{"compound": "MnScSe3Tl", "space_group": "#63", "method": "r2SCAN+rVV10", "magnetic moment [μB per atom]": 0.0}
{"compound": "Ag2HgSiSe3S", "space_group": "Cm", "method": "r2SCAN+rVV10 and r2SCAN", "remark": "signs depend on the cell's orientation", "piezoelectric polarisation per unit strain, e31 [C/m²]": 0.08, "piezoelectric polarisation per unit strain, e32 [C/m²]": 0.19, "piezoelectric polarisation per unit strain, e33 [C/m²]": -0.05, "piezoelectric polarisation per unit strain, e35 [C/m²]": 0.02}
{"compound": "FeHf2Rh", "space_group": "#225", "method": "r2SCAN meta-GGA", "⟨V_Bader⟩(Hf) [Å3]": 13.7, "⟨V_Bader⟩(Fe) [Å3]": 16.8, "⟨V_Bader⟩(Rh) [Å3]": 22.1}
{"compound": "Ag4AuMg5", "space_group": "#123", "method": "r2SCAN meta-GGA", "CIELAB lightness L*": 91, "a* (CIELAB colour)": -2, "b* coordinate in CIELAB colour space": -3, "C*": 4}
{"compound": "Al3LaPd", "space_group": "#107", "method": "r2SCAN meta-GGA", "DOS at the Fermi level [per eV per atom]": 0.47}
{"compound": "O7TaY3", "space_group": "#1", "method": "r2SCAN meta-GGA", "electron effective mass for density of states calculations [m₀]": 9.1, "electron effective density of states (Nc) at room temperature [cm^-3]": 6.8e+20, "energy difference between the first and second conduction bands [eV]": 0.15, "effective mass (holes) [m₀]": 4.1, "DOS effective mass m*_DOS (holes) [m₀]": 6.4, "valence-band effective DOS at room temperature [cm^-3]": 4.1e+20}
{"compound": "anti-Ruddlesden–Popper As2Ca4O", "space_group": "#139", "method": "r2SCAN meta-GGA", "remark": "without LO-TO splitting", "ω_max(Γ) [cm⁻¹]": 438}
{"compound": "NbAu2 on O-terminated diamond(111)", "method": "r2SCAN meta-GGA", "interface energy [J/m^2]": -4.00}